ZnGeO3 ilmenite was studied in HSE06, where its computed least direct gap equals 4.61 eV.
F2 Ge1 S1 [No. 119] was studied in HSE06, where its computed least direct gap equals 1.85 eV.
Within HSE06, Au1 P3 Si2 [No. 9] is found to have a computed least direct gap of 0.73 eV.
Within HSE06, RbErO2 [R-3m] (remark: 4f levels left out) is found to have a computed least direct gap of 5.31 eV.
Within HSE06, Sr2ZrTiO6 [P21/c] is found to have a computed least direct gap of 4.28 eV.
Within r2SCANh, zincblende ZnO is found to have a computed least direct gap of 2.03 eV, a density of 5.76 g/cm³ and an energy above competing phases of 10 meV/atom. When ZnO (F-43m) is measured, the band gap is 3.27 eV (zinc blende). When ZnO (zincite, P63mc) is measured, the density is 5.66 g/cm³ (293 K).
Within r2SCAN+rVV10, Cl1 H1 Mn1 O1 [No. 186] is found to have a computed least direct gap of 3.23 eV.
Within HSE06, GdScO3 [Pnma] is found to have a computed least direct gap of 6.19 eV.
Cr1 Se2 Sn1 [No. 63] was studied in r2SCAN+rVV10, where its computed least direct gap equals 0.47 eV.
Within HSEsol, Cs1 Lu1 S4 Si1 [No. 12] is found to have a computed least direct gap of 3.47 eV, a density of 3.95 g/cm³ and an energy above competing phases of 50 meV/atom.
hexagonal Ge2Sb2Te5 was studied in PBE, where its computed least direct gap equals 0.54 eV. Experimentally, Ge2Sb2Te5 (P-3m1) has an optical gap of 0.5 eV (hexagonal).
F1 O3 Te1 Tl3 [No. 146] was studied in HSE06, where its computed least direct gap equals 3.43 eV.